Calculated properties

| crystal | space group | method | remark | result |
|---|---|---|---|---|
| PbCdI4 | C2/m | r2SCAN+rVV10 | - | magnetic moment 0.00 μB/formula unit |
| Ti2Ga2N | P21/m | r2SCAN meta-GGA | - | total spin moment 0.00 μB per formula unit |
| tetragonal Cu3BSe4 | I-42m | r2SCANh | - | net moment 0.00 μB per formula unit |
| monoclinic MoGaOCl4 | C2 | HSE06 hybrid DFT | another spin order may be lower | total spin moment 1.00 μB/formula unit |
| trigonal CaMg2N2 (calcium magnesium nitride) | P-3m1 | r2SCAN meta-GGA | - | net moment 0.00 μB per formula unit |
| tetragonal Ba3In2O5Cl2 | I4/mmm | r2SCAN+rVV10 | - | magnetic moment 0.00 μB per formula unit |
| orthorhombic Bi2MgHfO8 | Imm2 | r2SCAN+rVV10 | - | total spin moment 0.00 μB per formula unit |
| ZnFeO3 | P-1 | r2SCAN meta-GGA | - | total magnetic moment 0.00 μB/formula unit |
| monoclinic Na2NiPbO4 | P2/m | DFT (PBEsol) | other calculations of this phase find no net moment | net magnetic moment per formula unit 2.0 μB |
| rhombohedral BaPdMnGa | R3m | DFT (PBEsol) | another spin order may be lower | net magnetic moment 3.38 μB per formula unit |
| 1T-silicon disulfide | - | r2SCAN meta-GGA | - | magnetic moment 0.00 μB per formula unit |
| hexagonal GdCo2Ni3 | P6/mmm | r2SCAN meta-GGA | - | magnetic moment per formula unit 2.7 μB |
| tetragonal Cs5AuSn4 | I-4 | r2SCAN meta-GGA | - | net magnetic moment 0.00 μB per formula unit |
| monoclinic MgNi2O4 | P2/m | r2SCAN+U | - | total magnetic moment 0.00 μB/formula unit |
| cubic Co7Ga | Fm-3m | DFT-LDA | - | magnetic moment 9.71 μB/formula unit |
| NaCo3GeO8 | R-3m | r2SCAN meta-GGA | the magnetic order is undecided | magnetic moment 2.00 μB per formula unit |
| monoclinic Cu2(OH)3Cl (copper oxychloride) | C2/m | r2SCAN meta-GGA | - | magnetic moment 0.00 μB per formula unit |
| monoclinic Ba2CaPuO6 | C2/m | r2SCAN+U | - | magnetic moment 0.00 μB per formula unit |
| orthorhombic K2AgSb | Cmcm | r2SCAN+rVV10 | - | net moment 0.00 μB per formula unit |
| Cr2Rh3Pt3 | Pmmm | r2SCAN meta-GGA | - | net magnetic moment 0.00 μB/formula unit |
| tetragonal CaBeH4 | I4_1/amd | r2SCAN meta-GGA | - | net magnetic moment 0.00 μB per formula unit |
| triclinic CuPtF6 | P-1 | r2SCAN meta-GGA | - | magnetic moment per formula unit 1.00 μB |
| hexagonal Co4GeTi | P-6m2 | DFT (PBE) | another spin order may be lower | total spin moment per formula unit 0.98 μB |
| AlGeTe | P-3m1 | r2SCAN+D4 | - | net moment 0.00 μB/formula unit |